Simulation summary

At the LDA level, InGaPAs (R3m) shows a volume of the unit cell (hexagonal axes) of 281.5 Å³, a number of formula units Z of 3 and a volume per atom of 23.46 Å³.

At the r²SCAN level, MnCoGe (Pnma) shows a conventional cell volume (Z = 4) of 155.6 Å³.

At the r2SCAN+rVV10 level, CsYHgTe3 (Cmcm) shows a unit cell volume of 882.5 Å³, a number of formula units Z of 4 and a volume per atom of 36.77 Å³.

According to PET-OMAD-S+D3(BJ) (machine-learned potential), rock-salt MgSe (Fm-3m) has a unit cell volume of 155.1 Å³ and a number of formula units Z of 4.